Eu3ReO6(BO3) (P63); r2SCAN meta-GGA; energy above hull: 0.0 meV/atom; cohesive energy: 6.09 eV/atom; states at Fermi level: 0.87 per eV per atom; unenhanced Sommerfeld coefficient: 28.7 mJ/(mol K²); density: 7.39 g/cm³; formation energy with spin-orbit coupling: -2.820 eV/atom
Al2Ba2Sn5 (P4/mmm, tetragonal); r2SCAN meta-GGA; energy above hull: 133 meV/atom; cohesive energy: 3.39 eV/atom; states at Fermi level: 0.45 per eV per atom; unenhanced Sommerfeld coefficient: 9.63 mJ/(mol K²); density: 5.88 g/cm³; formation energy with spin-orbit coupling: -0.331 eV/atom
Ru6V5Zn (Immm, orthorhombic); r2SCAN meta-GGA; energy above hull: 17 meV/atom; cohesive energy: 5.56 eV/atom; states at Fermi level: 0.72 per eV per atom; unenhanced Sommerfeld coefficient: 20.3 mJ/(mol K²); density: 9.62 g/cm³
Mg2Pd2Sr (I4/mmm, tetragonal); r2SCAN meta-GGA; energy above hull: 73 meV/atom; cohesive energy: 3.22 eV/atom; states at Fermi level: 0.46 per eV per atom; unenhanced Sommerfeld coefficient: 5.40 mJ/(mol K²); density: 5.17 g/cm³